DFT results

[DFT (r2SCAN)] Fe2Si4Y3 (C2/m, No. 12): total spin moment per formula unit = 0.00 μB
[r2SCAN+rVV10] Cu2Pt6Re (P-3m1, No. 164): total spin moment per formula unit = 0.00 μB
[r2SCAN+rVV10] Ba2BiSb2 (Immm, No. 71): total spin moment per formula unit = 0.00 μB
[DFT (r2SCAN)] AsCu3S2Se2 (Pmn21, No. 31): total spin moment per formula unit = 0.00 μB